Computed values

## Cr5Pt3 in Cmmm
DFT-r2SCAN results
volume per atom: 14 Å³ per atom